NaBeB3O6 [Pna21], positive charge carriers (holes)
functional: r2SCAN+SOC
remark: The holes are so heavy that they may hop rather than move in bands, which the calculation assumes
thermopower at 300 K for a doping level of 1e+18 cm⁻³: 775 uV/K
thermopower at 300 K for a doping level of 1e+19 cm⁻³: 576 uV/K
thermopower at 300 K for a doping level of 1e+20 cm⁻³: 378 uV/K
thermopower at 300 K for a doping level of 1e+21 cm⁻³: 177 uV/K

ZnAl2TeSe3 [P1], positive charge carriers (holes)
functional: r2SCAN+SOC
thermopower at 300 K for a doping level of 1e+18 cm⁻³: 567 uV/K
thermopower at 300 K for a doping level of 1e+19 cm⁻³: 374 uV/K
thermopower at 300 K for a doping level of 1e+20 cm⁻³: 206 uV/K
thermopower at 300 K for a doping level of 1e+21 cm⁻³: 68 uV/K

C8H8BF2LiN2O4 [P21/m], electrons
functional: r2SCAN+SOC
remark: The electrons are so heavy that they may hop rather than move in bands, which the calculation assumes
thermopower at 300 K for a doping level of 1e+18 cm⁻³: -761 uV/K
thermopower at 300 K for a doping level of 1e+19 cm⁻³: -563 uV/K
thermopower at 300 K for a doping level of 1e+20 cm⁻³: -363 uV/K
thermopower at 300 K for a doping level of 1e+21 cm⁻³: -156 uV/K

Ba3Zr2TiO9 [P-3m1], conduction-band electrons
functional: r2SCAN+SOC
thermopower at 300 K for a doping level of 1e+18 cm⁻³: -606 uV/K
thermopower at 300 K for a doping level of 1e+19 cm⁻³: -409 uV/K
thermopower at 300 K for a doping level of 1e+20 cm⁻³: -223 uV/K
thermopower at 300 K for a doping level of 1e+21 cm⁻³: -87 uV/K